First-principles data

Task: estimate the DFT-r2SCAN result for GdPaO4 [R-3m].
Answer: unit-cell volume (hexagonal axes) 238.9 Å³ and number of atoms in the cell 18

Q: What does DFT-r2SCAN give for LuOPZn [P4/nmm, #129]?
A: The volume of the conventional unit cell (Z = 2) is 125.6 Å³.